First-principles data

Within r2SCAN+rVV10, Cs2LiAmBr6 (Fm-3m) is found to have an energy above hull of 0.0 meV/atom, a cohesive energy of 3.43 eV/atom, a density of 4.88 g/cm³ and a formation energy with spin-orbit coupling of -1.966 eV/atom.

Within HSE06, Rb4Ag3F10 (I4/mmm) is found to have a calculated band gap of 0.00 eV.

Within r2SCAN, SrPdAl (Pnma) is found to have a plasma frequency of 3.66 eV, a rms Fermi velocity of 5.14 ×10⁵ m/s, a resistivity times mean free path of 20.1 ×10⁻¹⁶ Ω m², a lowest plasma frequency of 2.63 eV, a highest plasma frequency of 4.81 eV and a resistivity times mean free path along best axis of 11.8 ×10⁻¹⁶ Ω m².

Electrons in MgAl2S4 (Pnma) was studied in r2SCAN with spin–orbit coupling, where its Seebeck coefficient at 600 K (doping 1e+18 per cm³) equals -598 μV/K, its Seebeck coefficient at 600 K (doping 1e+19 per cm³) equals -400 μV/K, its Seebeck coefficient at 600 K (doping 1e+20 per cm³) equals -208 μV/K and its Seebeck coefficient at 600 K (doping 1e+21 per cm³) equals -59 μV/K.